Calculated properties

| Compound | Symmetry | Theory | Interband ε2 at 3 eV | Interband ε2 at 5 eV |
|---|---|---|---|---|
| Tc2C | P63/mmc | DFT (r2SCAN) | 32 | 14 |